crystal  symmetry  method  remark  result
Ca2 La1 Nb1 O6  R3, rhombohedral  r2SCAN  signs depend on the cell's orientation  EO coefficient r33 12.3 pm/V; EO coefficient r51 2.48 pm/V; EO coefficient r22 -2.03 pm/V; EO coefficient r13 1.80 pm/V; EO coefficient r11 1.44 pm/V; EO coefficient r41 1.00 pm/V
Zn2SiO5  Imm2  r2SCAN  signs depend on the cell's orientation  EO coefficient r13 0.61 pm/V; EO coefficient r42 -0.34 pm/V; EO coefficient r33 0.29 pm/V; EO coefficient r51 -0.23 pm/V; EO coefficient r23 0.12 pm/V
zinc blende BP  -  r2SCAN  signs depend on the cell's orientation  EO coefficient r41 0.37 pm/V
Li3 Nb1 O4  Pmn21, orthorhombic  r2SCAN  signs depend on the cell's orientation  EO coefficient r33 1.18 pm/V; EO coefficient r13 0.65 pm/V; EO coefficient r51 0.49 pm/V; EO coefficient r42 0.41 pm/V; EO coefficient r23 0.23 pm/V